When O5SSr2 (C2/m) is calculated with GGA-PBEsol, the cell volume V (32 atoms) is 489.4 Å³.
We ran SevenNet-0 (machine-learned potential) on Cu4GeMg2Zr (P4/mmm) and found that its cell volume V is 125.0 Å³ and its number of atoms in the cell is 8.
When SSeZr (Pnma) is calculated with HSE06, the cell volume V (12 atoms) is 259.5 Å³ and the volume per atom is 21.62 Å³.
We ran r2SCAN+rVV10 on CuRbTe4 (P212121) and found that its cell volume V (Z = 4) is 789.4 Å³.
We ran r²SCAN on NbO5V (P4/n) and found that its cell volume V is 184.4 Å³ and its number of atoms in the cell is 14.
We ran r²SCAN on LaSbSiO6 (P312) and found that its cell volume V is 113.8 Å³ and its number of formula units Z is 1.
When Ca2NbO6Ru (P4/mmm) is calculated with SevenNet-l3i5 (machine-learned potential), the cell volume V is 128.0 Å³ and the number of atoms in the cell is 10.
When CuPt-ordered AlAs2Ga (R3m) is calculated with GGA-PBE, the cell volume V (hexagonal axes, 12 atoms) is 285.4 Å³.
We ran vdW-DF2 on carlinite (thallous sulfide) (remark: it relaxed far from the starting structure) and found that its cell volume V (hexagonal axes) is 2922 Å³ and its number of formula units Z is 27.
When LaO6ScY2 (R3) is calculated with SevenNet-0+D3(BJ) (machine-learned potential), the cell volume V (hexagonal axes, 30 atoms) is 437.2 Å³.
We ran GGA-PBE on MgNb2O9PbSr2 (P-3m1) and found that its cell volume V is 198.8 Å³, its number of atoms in the cell is 15 and its volume per atom is 13.25 Å³.
When HfMoNiTi (F-43m) is calculated with GGA-PBEsol, the cell volume V (16 atoms) is 244.9 Å³ and the volume per atom is 15.31 Å³.
We ran GGA-PBE on F4FeMg (Cmmm) and found that its cell volume V (12 atoms) is 143.3 Å³ and its volume per atom is 11.94 Å³.
We ran r2SCAN+D3(BJ) on InNbTi2 (Fm-3m) and found that its cell volume V is 281.3 Å³ and its number of atoms in the cell is 16.
When NaAsSe2 (Cc) is calculated with r2SCAN+rVV10, the cell volume V (Z = 4) is 412.0 Å³.
We ran r²SCAN on Ba8Sr2Ca (C2/m) and found that its cell volume V (22 atoms) is 1363 Å³ and its volume per atom is 61.96 Å³.